| Compound | Symmetry | Theory | Interband onset [eV] | Sunlight absorbed by an opaque piece [%] | Daylight through a 10 nm film [%] | Width of hyperbolic range [eV] | Mean interband ε2 from 800 to 2500 nm |
|---|---|---|---|---|---|---|---|
| Ga<sub>5</sub>P<sub>3</sub>Te<sub>3</sub> | Pmm2, orthorhombic | r²SCAN+rVV10 | 1.64 | 66 | 47 | 0.00 | 0.52 |